{"compound": "Ag2Sr2SeTeF2", "space_group": "Cm, no. 8", "method": "PBEsol", "unit cell volume (48 atoms) [Å³]": 990.9}
{"compound": "Ta2NbC3 (tantalum niobium carbide)", "space_group": "P-3m1, no. 164", "method": "rSCAN", "cell volume V (Z = 1) [Å³]": 67.21}
{"compound": "Zr3Nb3C4 (zirconium niobium carbide)", "space_group": "P3m1, no. 156", "method": "PET-OMAD-S (machine-learned potential)", "volume of the conventional unit cell [Å³]": 143.0, "number of formula units Z": 1}
{"compound": "InSnSb", "space_group": "R3m", "method": "PET-OMAD-S (machine-learned potential)", "unit-cell volume (hexagonal axes, Z = 6) [Å³]": 520.0, "volume per atom [Å³]": 28.89}
{"compound": "CsK3V2F12 (cesium potassium vanadium fluoride)", "space_group": "P-4m2, no. 115", "method": "PBE+U", "unit cell volume [Å³]": 326.3, "number of formula units Z": 1, "volume per atom [Å³]": 18.13}
{"compound": "KTbCr2O8 (potassium terbium chromium oxide)", "space_group": "P212121, no. 19", "method": "r²SCAN", "unit cell volume [Å³]": 706.1, "number of formula units Z": 4}
{"compound": "Ta4CN", "space_group": "C2/m, no. 12", "method": "r²SCAN+rVV10", "unit cell volume (Z = 2) [Å³]": 161.8}
{"compound": "NaSrScF6 (sodium strontium scandium fluoride)", "space_group": "P-31c, no. 163", "method": "r²SCAN", "unit cell volume (Z = 2) [Å³]": 278.3, "volume per atom [Å³]": 15.46}
{"compound": "PbHfO2S", "space_group": "P4/mmm", "method": "optB86b-vdW", "volume of the conventional unit cell [Å³]": 86.45, "number of formula units Z": 1}
{"compound": "InAlP2", "space_group": "Pmn21", "method": "PBEsol", "volume of the conventional unit cell [Å³]": 181.9, "number of formula units Z": 2}
{"compound": "Ca-Ag-Ga compound CaAg2Ga", "space_group": "R-3m, no. 166", "method": "r²SCAN", "volume of the conventional unit cell (hexagonal axes) [Å³]": 261.6, "number of formula units Z": 3, "volume per atom [Å³]": 21.80}
{"compound": "CuVBr2F", "space_group": "P2/m, no. 10", "method": "LDA", "cell volume (Z = 1) [Å³]": 93.90}
{"compound": "Cd8S6SeTe", "space_group": "R3m, no. 160", "method": "r²SCAN", "volume of the conventional unit cell (hexagonal axes) [Å³]": 1292, "number of formula units Z": 3, "volume per atom [Å³]": 26.91}
{"compound": "BaHI3O9", "space_group": "P21/c", "method": "r²SCAN", "unit-cell volume [Å³]": 866.3, "number of atoms in the cell": 56}
{"compound": "Cu2AlGaS4", "space_group": "I-4", "method": "PBEsol", "cell volume (16 atoms) [Å³]": 290.5, "volume per atom [Å³]": 18.16}
{"compound": "ordered Sn0.875Si0.125", "space_group": "P3m1, no. 156", "method": "PBEsol", "unit cell volume (8 atoms) [Å³]": 262.2}
{"compound": "Hf-V-Tc compound HfVTc", "space_group": "Imma, no. 74", "method": "r²SCAN", "unit-cell volume (12 atoms) [Å³]": 196.6}
{"compound": "Nb2HfCN2", "space_group": "Imm2, no. 44", "method": "PBEsol", "cell volume V (Z = 2) [Å³]": 132.1}
{"compound": "SiP", "space_group": "R-3m, no. 166", "method": "rev-vdW-DF2", "volume of the unit cell (hexagonal axes) [Å³]": 243.6, "number of formula units Z": 6}
{"compound": "Cs2TlAs7 (cesium thallium arsenide)", "space_group": "P212121, no. 19", "method": "r²SCAN+rVV10", "unit-cell volume [Å³]": 1351, "number of formula units Z": 4}
{"compound": "Al2Hf4CO", "space_group": "P-3m1, no. 164", "method": "PBE", "conventional cell volume [Å³]": 129.2, "number of atoms in the cell": 8, "volume per atom [Å³]": 16.16}
{"compound": "AlGeSe3", "space_group": "P-31m, no. 162", "method": "r²SCAN", "unit-cell volume [Å³]": 246.7, "number of formula units Z": 2}
{"compound": "MnOF", "space_group": "Pmn21, no. 31", "method": "r²SCAN+U", "unit cell volume (6 atoms) [Å³]": 65.88}
{"compound": "ordered Ga0.5Al1.5O3", "space_group": "R3, no. 146", "method": "r²SCAN+U", "unit cell volume (hexagonal axes, 30 atoms) [Å³]": 263.1}